Compound; Space group; Method; Remark; Result
Cu4MnSe4; P-43m; r2SCAN meta-GGA; -; "conventional cell volume 174.6 Å³; number of formula units Z 1"
Au4Cs5At; I4/m, #87; r2SCAN meta-GGA; -; "unit cell volume 1028 Å³; number of formula units Z 2"
NaBr2; C2/m, #12; r2SCAN meta-GGA; -; "unit cell volume 364.3 Å³; number of atoms in the cell 12"
arsenic dioxide (AsO2); Pmna, #53; r2SCAN+D3(BJ); -; volume of the unit cell (12 atoms) 155.4 Å³
Al2STe2; Imm2, #44; r2SCAN meta-GGA; -; "volume of the conventional unit cell 296.5 Å³; number of atoms in the cell 10"
AlGaIn2Te4; I-42m, #121; PET-OMat-S (machine-learned potential); -; "unit cell volume 505.5 Å³; number of formula units Z 2; volume per atom 31.59 Å³"
Cu2La; P6/mmm, #191; r2SCAN+rVV10; -; "unit cell volume (3 atoms) 60.84 Å³; volume per atom 20.28 Å³"
titanium diselenide (TiSe2); P2_1/c, #14; SevenNet-0+D3(BJ) (machine-learned potential); doubtful: it relaxed to a cell whose proportions differ from the given one's by over 8%; "unit cell volume 235.1 Å³; number of formula units Z 4; volume per atom 19.60 Å³"
LaTaO4; P-4m2; PET-OMat-S (machine-learned potential); -; "unit-cell volume 76.37 Å³; number of formula units Z 1"
Zn10Ag2La; Fmmm, #69; r2SCAN meta-GGA; -; "volume of the conventional unit cell 859.6 Å³; number of formula units Z 4"
ordered SnS0.4Te0.6; Cm, #8; PET-OMat-S (machine-learned potential); -; volume of the unit cell (20 atoms) 598.1 Å³
Ni5SiAs; P4/mmm, #123; HSE03; -; "volume of the unit cell 80.62 Å³; number of formula units Z 1; volume per atom 11.52 Å³"
In2HgCu2SeS4; Cm, #8; DFT (PBEsol); -; unit cell volume (20 atoms) 445.6 Å³
Zr6AgIn; Pm-3; DFT (PBEsol); -; "volume of the conventional unit cell (8 atoms) 168.1 Å³; volume per atom 21.02 Å³"
CSe; Pnma, #62; rev-vdW-DF2; -; "volume of the unit cell 205.4 Å³; number of atoms in the cell 8"
Fe4IrCoSi2; P-4m2; HSE06 hybrid DFT; -; "cell volume 95.22 Å³; number of atoms in the cell 8"
PtCuScMg; P4mm, #99; PET-MAD-S 1.6 (machine-learned potential); -; "unit-cell volume 66.54 Å³; number of formula units Z 1; volume per atom 16.63 Å³"
RuMoGe2; P2_1, #4; r2SCAN meta-GGA; -; "unit cell volume 118.5 Å³; number of atoms in the cell 8; volume per atom 14.81 Å³"
Cu2Sn2P3Sb; C2; DFT (PBEsol); -; "unit cell volume 359.8 Å³; number of formula units Z 2; volume per atom 22.49 Å³"
Sn4Mn6YGe2; P6/mmm, #191; DFT (PBE); -; unit-cell volume (13 atoms) 215.3 Å³
Sc3FeO; Pm-3m; MACE-MPA-0 (machine-learned potential); -; "cell volume 87.53 Å³; number of formula units Z 1"
B2 MnNi; -; DFT (PBEsol); -; "conventional cell volume 23.73 Å³; number of atoms in the cell 2"
InZrHf; P6_3/mmc, #194; DFT-LDA; -; "volume of the conventional unit cell 123.3 Å³; number of atoms in the cell 6"
Pt2La2Ca; P4/mbm, #127; PET-MAD-S 1.6 (machine-learned potential); -; conventional cell volume (Z = 2) 263.0 Å³
CoNb2Si2; Immm, #71; HSE06 hybrid DFT; -; "unit-cell volume 138.5 Å³; number of formula units Z 2"
GaAu2BaGe; I-4m2, #119; DFT (PBEsol); -; "conventional cell volume 224.5 Å³; number of formula units Z 2"
LiY2ZrON3; R3m; r2SCAN+rVV10; -; "unit cell volume (hexagonal axes) 319.2 Å³; number of atoms in the cell 24; volume per atom 13.30 Å³"
Zn2LuSrSi2; P-3m1, #164; optB88-vdW; -; unit cell volume (Z = 1) 127.7 Å³
Ni2PtTe3Se2S; P1, #1; rev-vdW-DF2; -; volume of the conventional unit cell (Z = 1) 184.2 Å³
Ga5InSb3As3; Pmm2, #25; SevenNet-0 (machine-learned potential); -; "cell volume V 331.1 Å³; number of formula units Z 1"
BeHg4S4Te; Imm2, #44; HSE06 hybrid DFT; -; "cell volume V 497.4 Å³; number of atoms in the cell 20"
Bi2AgRbO4; C2/m, #12; r2SCAN meta-GGA; -; "unit-cell volume 336.3 Å³; number of formula units Z 2"